DFT results

Q: What does r2SCAN give for BaCd2Zn4 [I4/mmm]?
A: The conventional cell volume is 289.7 Å³, the number of atoms in the cell is 14 and the volume per atom is 20.69 Å³.

Task: estimate the MACE-MPA-0 (machine-learned potential) result for cubic inverse perovskite Ca3GeO.
Answer: conventional cell volume 109.3 Å³ and number of formula units Z 1

Task: estimate the PBEsol result for MgCd2Y3Au2Ag [Amm2].
Answer: conventional cell volume 395.7 Å³ and number of atoms in the cell 18

Q: What does PBE give for Pd2Pt4Ge3 [Amm2]?
A: The conventional cell volume (Z = 2) is 283.6 Å³.

Q: What does PET-OMat-S (machine-learned potential) give for Ba2AlSnP [P21/m]?
A: The conventional cell volume (10 atoms) is 357.8 Å³.

Task: estimate the PBEsol result for Th2Co2In [P4/mbm].
Answer: conventional cell volume 200.8 Å³ and number of atoms in the cell 10

Q: What does PET-OMat-S (machine-learned potential) give for barium selenide [P63mc]?
A: The conventional cell volume (8 atoms) is 356.6 Å³ and the volume per atom is 44.57 Å³.

Q: What does PET-OMat-S (machine-learned potential) give for CoPtAl2 [Pmc21]?
A: The conventional cell volume is 111.8 Å³ and the number of formula units Z is 2.

Q: What does LDA give for ordered LiGaS1.5Te0.5 [C2]?
A: The conventional cell volume (16 atoms) is 340.5 Å³ and the volume per atom is 21.28 Å³.

Q: What does r2SCAN give for PbSrZrSnO6 [F-43m]?
A: The conventional cell volume (40 atoms) is 555.0 Å³ and the volume per atom is 13.87 Å³.

Q: What does CHGNet 0.3.0 (machine-learned potential) give for lutetium nickel borocarbide [I4/mmm]?
A: The conventional cell volume is 125.3 Å³ and the number of formula units Z is 2.

Task: estimate the PBEsol result for Lu3InAl4O12 [R3].
Answer: conventional cell volume (hexagonal axes, Z = 3) 605.1 Å³ and volume per atom 10.08 Å³

Task: estimate the PET-MAD-S 1.6 (machine-learned potential) result for ordered Hf0.5Zr0.5Ge0.5Si0.5O4 [I-4].
Answer: conventional cell volume (24 atoms) 242.0 Å³

Q: What does LDA give for ordered In0.25Ga0.75S [P3m1]?
A: The conventional cell volume (8 atoms) is 172.0 Å³.

Q: What does BEEF-vdW give for LiLuF4 [I41/a]?
A: The conventional cell volume (24 atoms) is 293.0 Å³.

Task: estimate the PBEsol result for CsCl-type ScAu.
Answer: conventional cell volume (2 atoms) 37.78 Å³

Task: estimate the MACE-MPA-0 (machine-learned potential) result for Pb2SnHgTe4 [P4/mmm].
Answer: conventional cell volume (8 atoms) 267.9 Å³ and volume per atom 33.49 Å³

Task: estimate the B3LYP result for KFeF6 [R-3m].
Answer: conventional cell volume (hexagonal axes, Z = 3) 362.9 Å³ and volume per atom 15.12 Å³

Q: What does r2SCAN give for Eu2NF2 [P3m1]?
A: The conventional cell volume (Z = 1) is 79.50 Å³.

Task: estimate the PBEsol result for VCu2Ni [I-4m2] (remark: doubtful: it relaxed to a cell whose proportions differ from the given one's by over 8%).
Answer: conventional cell volume (8 atoms) 91.98 Å³

Task: estimate the HISS result for NbTiCN [P2/m].
Answer: conventional cell volume (8 atoms) 80.82 Å³

Q: What does r2SCAN give for Re4Os3B3 [P63mc]?
A: The conventional cell volume (Z = 2) is 236.4 Å³.

Task: estimate the MACE-MPA-0+D3(BJ) (machine-learned potential) result for wurtzite indium(III) antimonide [P63mc].
Answer: conventional cell volume (4 atoms) 138.8 Å³ and volume per atom 34.71 Å³

Task: estimate the r2SCAN+U result for SrCuMg14O16 [Pmmm].
Answer: conventional cell volume (32 atoms) 317.4 Å³ and volume per atom 9.920 Å³